| Compound | Space group | Functional | Result |
|---|---|---|---|
| tetragonal barium carbide | #139 | revTPSS | unit cell volume 138.2 Å³; number of atoms in the cell 6 |
| L12 Pt3Zn | #221 | DFT-LDA | volume of the conventional unit cell (4 atoms) 56.82 Å³ |
| δ-tantalum nitride | - | RPBE | conventional cell volume (8 atoms) 87.49 Å³ |
| Ca2 Ge1 Ni3 | #194 | r2SCAN meta-GGA | volume of the conventional unit cell 191.0 Å³; number of atoms in the cell 12 |